Q: What does r2SCAN give for rhombohedral MgRhF6 in R-3?
A: The energy above the ground-state hull is 0.0 meV per atom, the cohesive energy Ec is 4.06 eV atom⁻¹ and the density is 4.10 g/cc.

Q: What does r2SCAN give for a (100) surface slab of Al2BP3 (about 7 Å thick, orientation given in the ordered crystal's axes, with nitrogen in place of the outermost phosphorus)?
A: The IP is 4.91 eV.

Task: estimate the r2SCAN result for pyrochlore Hg2Ta2O7.
Answer: volume 13.1 Å3/atom

Task: estimate the LDA result for In3AlN2As2 in Pm (remark: doubtful: it includes the strain energy of another functional's geometry).
Answer: enthalpy of formation -0.23 eV atom⁻¹

Q: What does HSE06 give for the (131) surface plane of monoclinic Ba5CaTe6 in C2/m (top layer Te, then Ba5CaTe4, from the bulk band edges)?
A: The surface IP is 4.75 eV.

Q: What does r2SCAN give for orthorhombic ZrRhZn in Cmcm?
A: The ρ × λ (worst axis) is 20.4 ×10⁻¹⁶ Ω m².

Task: estimate the r2SCAN+rVV10 result for a Rb3AuO(110)/RbSmO2(10-14) junction.
Answer: work of separation per unit area 0.413 J/m^2, shortest interfacial contact distance 2.27 angstrom and dipole potential step across the interface -1.39 eV

Q: What does r2SCAN give for trigonal Sn7Si2C3 in P3m1?
A: The lattice parameter a is 3.312 angstrom, the cell length c is 27.11 angstrom, the density is 5.954 g/cc, the average nearest-neighbor distance is 2.353 angstrom, the minimum distance from Sn to its nearest neighbors is 2.102 angstrom and the distance from tin to the furthest atom in its first coordination sphere is 3.884 angstrom.

Task: estimate the r2SCAN+rVV10 shifted to the HSE06 gap result for orthorhombic Ba3Sb2O in Pbam.
Answer: calculated energy difference ΔE (absorption onset minus band gap) 0.31 eV, E_onset (direct absorption, α = 10/μm) 1.93 eV, direct-transition absorption coefficient α(589 nm) 8.2 per μm and ideal PCE at 0.5 μm absorber thickness (direct transitions only) 24.1 %

Q: What does r2SCAN give for orthorhombic TiNbGaAl in Pmmm?
A: The absolute value of eQV_zz/h at the niobium nucleus is 33.7 MHz, the highest Nb NQR frequency is 5.24 MHz, the EFG Vzz (Ga) is -7.23 ×10²¹ V/m², the EFG asymmetry parameter η at the Ga site is 0.12, the absolute value of eQV_zz/h at the gallium nucleus is 29.9 MHz and the highest Ga NQR frequency is 15.0 MHz.

Q: What does r2SCAN give for orthorhombic RhCu3 in Cmmm?
A: The ρ × λ (worst axis) is 10.4 ×10⁻¹⁶ Ω m².

Q: What does Stillinger-Weber (force field) give for orthorhombic Hg7S3Te4 in Imm2?
A: The Voigt–Reuss–Hill shear modulus is 16.52 GPa, the Hill-averaged Young's modulus is 44.69 GPa, the polycrystalline Poisson's ratio ν (Hill average) is 0.353, the longitudinal wave velocity of the polycrystalline aggregate is 3.006 km s⁻¹, the shear sound speed (polycrystalline) is 1.433 km s⁻¹ and the ΘD (elastic) is 155.1 K.

Q: What does r2SCAN give for tetragonal Li2HgSiSe4 in I-42m (remark: without LO-TO splitting)?
A: The ω_max(Γ) is 437 cm⁻¹.

Q: What does r2SCAN give for tetragonal tungsten bronze Ba3Nb5O15?
A: The stiffness matrix element C11 is 292 GPa, the stiffness matrix element C12 is 103 GPa, the stiffness matrix element C13 is 82.4 GPa, the stiffness matrix element C33 is 433 GPa, the stiffness matrix element C44 is 77.0 GPa and the stiffness matrix element C66 is 108 GPa.

Q: What does r2SCAN give for monoclinic Mg2OsRuO8 in P2?
A: The average nearest-neighbor distance around Ru (CN = 6) is 1.954 angstrom and the average nearest-neighbor distance around Os (CN = 6) is 1.887 angstrom.

Q: What does the study of doping limits (r2SCAN+rVV10, against HSE06's band edges) give for rhombohedral Sr6P3N in R-3?
A: The n-type doping limit (E_CBM − EF) is -0.66 eV and the p-type doping limit above the VBM is 0.87 eV.

Q: What does r2SCAN give for tetragonal Mg2Rh5Si2As in P4/mbm?
A: The EFG Vzz (Mg) is 1.25 ×10²¹ V/m², the EFG asymmetry parameter η at the Mg site is 0.35, the absolute value of eQV_zz/h at the magnesium nucleus is 5.99 MHz, the highest Mg NQR frequency is 1.76 MHz, the EFG Vzz (Si) is -3.12 ×10²¹ V/m² and the EFG asymmetry parameter η at the Si site is 0.28.

Q: What does linear response in PBEsol give for monoclinic Sc6O5 in C2/m?
A: The electron-phonon interaction constant λ is 0.49.

Task: estimate the r2SCAN+rVV10 result for melt-quenched amorphous Si19.3Al8.9B5Ti2.5O64.3 (remark: a learned potential made the glass; this method failed its lab check; its conductivities tend to be low).
Answer: κAF at 300 K 0.857 W/m·K and thermal diffusivity D at T = 300 K 0.479 mm²/s

Q: What does r2SCAN+U+rVV10 give for monoclinic V3SI3Br4 in Cm?
A: The mean atoms-in-molecules (AIM) basin volume for V is 10.8 Å³, the mean atoms-in-molecules (AIM) basin volume for S is 28.5 Å³, the mean atoms-in-molecules (AIM) basin volume for I is 39.5 Å³ and the mean atoms-in-molecules (AIM) basin volume for Br is 33.3 Å³.

Task: estimate the r2SCAN result for tetragonal gallium phosphide in P42/mnm (temp. 600 K).
Answer: lattice contribution to the thermal conductivity parallel to a 20 W/m·K, κL,b 20 W/m·K and phonon thermal conductivity parallel to c 28 W/m·K

Task: estimate the r2SCAN result for tetragonal Pd3Ge in I4/mcm.
Answer: mean atoms-in-molecules (AIM) charge on Pd -0.19 e and mean atoms-in-molecules (AIM) charge on Ge 0.56 e

Task: estimate the r2SCAN+rVV10 result for tetragonal MgGaAlSe4 in I-4.
Answer: modulus of rigidity (G) 22 GPa and Young's modulus 55 GPa

Q: What does HSE06 give for hexagonal calcium hydroxychloride in P63mc?
A: The calculated smallest valence-to-conduction band separation at the same k-point is 6.90 eV and the calculated energy gap including spin-orbit interaction is 6.87 eV.